niobium(III) oxide (Nb$_2$O$_3$) (No. 15) | r²SCAN | volume of the conventional unit cell: 226.0 Å³ | number of atoms in the cell: 20 | volume per atom: 11.30 Å³
Ho$_3$Au$_4$Sb$_4$ (No. 121) | r²SCAN | volume of the conventional unit cell (22 atoms): 572.0 Å³
ThMn12-type titanium beryllide | r²SCAN | volume of the conventional unit cell (26 atoms): 222.3 Å³ | volume per atom: 8.550 Å³
In$_4$P$_3$Bi (No. 121) | optB88-vdW | volume of the conventional unit cell (Z = 2): 475.8 Å³